DFT results

monoclinic SrP₃ [C2/m], hole transport by r2SCAN+SOC (remark: The undoped crystal's own electrons and holes change the coefficient by 10 μV/K or more up to 10¹⁸ per cm³ at 600 K and up to 10¹⁹ at 900 K, and the second set's often at heavier doping and lower temperature too. Those values, of which some even have their sign reversed, hang on the gap, and on giving electrons and holes the same relaxation time. r2SCAN usually makes a gap too narrow. HSE06 gives these bands a gap of 0.96 eV) => Seebeck coefficient at 300 K (doping 1e+18 per cm³) 569 μV/K, Seebeck coefficient at 300 K (doping 1e+19 per cm³) 372 μV/K, Seebeck coefficient at 300 K (doping 1e+20 per cm³) 180 μV/K, Seebeck coefficient at 300 K (doping 1e+21 per cm³) 31 μV/K
monoclinic SrRu₃O₉ [P2₁/m] by r²SCAN => largest atomic moment 1.02 μB, magnetisation 0.00 T, size of the spin polarisation at Fermi level 0.00 %
rhombohedral Sc₃ZnN [R3̄c] by r²SCAN => mean Bader charge (Sc) 1.49 e, mean Bader charge (Zn) -2.42 e, mean Bader charge (N) -2.05 e
orthorhombic CaTm₅MgS₈ [Immm] by r2SCAN, for the best-conducting or the mean polarisation => energy of the lowest plasmon for the best-conducting or the mean polarisation 1.95 eV
braunite (Mn₇SiO₁₂) by r2SCAN+D4 => isotropic shear modulus 72.6 GPa, isotropic Young's modulus 193 GPa, isotropic Poisson's ratio 0.331, elastic constant C11 282 GPa, elastic constant C12 135 GPa, elastic constant C13 141 GPa
InGaAs2 [P-4m2], F migration by the interstitial mechanism, ordered zinc-blende, charge -1 by r²SCAN (remark: The lowest form's or the saddle's largest moves, in the smaller cell and then in HSE06, add up to over 0.8 Å, so HSE06's value is less sure) => migration barrier (within the (0 0 1) plane) 0.67 eV, upper bound on the migration barrier (in all three dimensions) 1.36 eV
hexagonal ZrAuAl [P6̄2m] by r²SCAN => mean Bader charge (Zr) 1.67 e, mean Bader charge (Au) -3.11 e, mean Bader charge (Al) 1.44 e
trigonal Cu₂SrSe₂ [P3̄m1] by HSE03 => calculated smallest direct gap 1.571 eV, hole mass (harmonic mean over directions) 0.296 m_e
hexagonal Pd₃Sn [P6₃/mmc] by GGA-PBEsol => energy of formation -0.51 eV per atom
SbRh3 [Pm-3m] by OFR2 (remark: doubtful: the average over energy may be far from the value at the Fermi level itself, and can even change the other way) => density of states within about 0.4 eV of the Fermi level 0.728 states/eV per atom
rhombohedral Ba₂AgSb [R3m] by PET-OMat-S (machine-learned potential) (remark: without LO-TO splitting) => top optical phonon 103 cm⁻¹
tetragonal RbK₂OsO₄ [I4̄m2] by r²SCAN => electron density of states mass 9.0 m_e, effective density of conduction states at 300 K 6.8e+20 per cm³, distance to the next conduction band of its spin 0.20 eV, hole mass 20 m_e, hole density of states mass 16 m_e, effective density of valence states at 300 K 1.6e+21 per cm³
monoclinic MnAlO(PO₄) [P2₁/c] by r2SCAN+U => elastic constant (C46) 9.9 GPa
orthorhombic Y₄AuS₂ [Cmcm] by r²SCAN => field gradient Vzz (S) -0.36 ×10²¹ V/m², field gradient's asymmetry (S) 0.65, quadrupole coupling size (S) 0.608 MHz, highest NQR line (S) 0.324 MHz
triclinic C₂H₅CdN₃O₅S [P1̄] by r2SCAN+rVV10 => electron mass (at 17° from the normal to the ac plane) 7.5 m_e, electron mass (at 19° from c) 12 m_e, electron mass (at 13° from a) 35 m_e
monoclinic ScCuZn₃ [P2₁/m] by r²SCAN => resistivity times mean free path along worst axis 17.4 ×10⁻¹⁶ Ω m²